Formula	Space group	Functional	Remark	Result
Zr2Co3Sn	P63/mmc	r2SCAN	-	abs. cross section per particle volume (small sphere in water, 400–700 nm) 13 μm²/μm³; abs. cross section per particle volume (small sphere in water, 700–1350 nm) 4.7 μm²/μm³
Cs3Pd2Cl7	I4/mmm	r²SCAN+rVV10	-	formation energy relative to the convex hull 0.0 meV per atom; cohesive energy per atom 3.29 eV atom⁻¹; theoretical density 4.26 g cm⁻³
NaZnBi	Pnma	r²SCAN+rVV10	-	net magnetization 0.00 μ_B/atom
germanium(IV) sulfate (Ge(SO4)2)	C2/m	r²SCAN+rVV10	-	stiffness coefficient c11 20.5 GPa; stiffness coefficient c12 15.3 GPa; stiffness coefficient c13 7.1 GPa; stiffness coefficient c22 19.6 GPa; stiffness coefficient c23 14.4 GPa; stiffness coefficient c33 201 GPa
CaPdTeO6	P-31c	r2SCAN	-	root-mean-square displacement of calcium along the c axis at 298 K 0.075 Å; u_rms,⊥c(Ca, 298 K) 0.084 Å; root-mean-square displacement of palladium along the c axis at 298 K 0.070 Å; u_rms,⊥c(Pd, 298 K) 0.054 Å; root-mean-square displacement of tellurium along the c axis at 298 K 0.071 Å; u_rms,⊥c(Te, 298 K) 0.055 Å
MgAs2	I4122	r2SCAN	signs depend on the cell's orientation	piezoelectric constant d14 2.1 pC/N
largely disordered Pb3Be/ZrO2 gate stack, with 4.5 interfacial O atoms per nm²	-	r²SCAN with HSE06 band edges	a learned potential made the glass; doubtful	Φ_Bp 3.431 eV
CaMg2In9	P4/mmm	r2SCAN	-	calculated electronic band gap 0.00 eV
Cs4NiP2S8	P-1	r²SCAN+rVV10	-	⟨q_Bader⟩(Cs) 0.82 e; ⟨q_Bader⟩(Ni) 0.55 e; ⟨q_Bader⟩(P) 1.63 e; ⟨q_Bader⟩(S) -0.89 e
C8H4B2S6	P21/c	r²SCAN+rVV10 shifted to the HSE06 gap	-	threshold energy for direct absorption of 1 per micrometer 3.15 eV; calculated absorption threshold measured from the band-gap energy 0.12 eV; threshold energy for direct absorption of 10 per micrometer 3.30 eV; α_dir(589 nm) 0.00 per μm; η_max of an ideal 0.5 μm thick solar cell (direct transitions only) 3.0 %
Sn(110) [I41/amd] on SrS(100) [Fm-3m], fit 2	-	r²SCAN+rVV10	this method failed a lab check: work of separation	W_sep 0.423 J/m2
La3CuO2S3	Pnma	B3LYP	-	ΔH_f -2.68 eV atom⁻¹